Calculated properties

r2SCAN+rVV10 gives hexagonal B2SZr2 in No. 187 a heat of formation of -1.39 eV per atom.

PET-OMAD-S (machine-learned potential) predicts that hexagonal LaRuSi in No. 194 has a heat of formation of -0.61 eV per atom.

r2SCAN+D4 predicts that monoclinic AlCl6CuHg in No. 5 has a heat of formation of -1.20 eV per atom.

DFT-r2SCAN predicts that hexagonal C3Ca3N3Rh in No. 176 has a heat of formation of -0.72 eV per atom.

r2SCAN+rVV10 gives orthorhombic BiPdSr in No. 62 a heat of formation of -0.83 eV per atom.

DFT-r2SCAN gives orthorhombic LiO4ScZr in No. 29 a heat of formation of -3.38 eV per atom.

r2SCAN+rVV10 gives tetragonal BeCCa in No. 131 a heat of formation of -0.01 eV per atom.

DFT-r2SCAN gives cubic Ca6HgO2Po in No. 225 a heat of formation of -1.67 eV per atom.

DFT-r2SCAN predicts that LuCoC in P42/mmc has a heat of formation of -0.39 eV per atom.

DFT-r2SCAN predicts that hexagonal BaPd3Tl2 in No. 183 has a heat of formation of -0.49 eV per atom.

DFT-r2SCAN gives orthorhombic AcAl2Ni in No. 63 a heat of formation of -0.54 eV per atom.

r2SCAN+rVV10 gives rhombohedral Cu5KNaP3 in No. 160 a heat of formation of -0.26 eV per atom.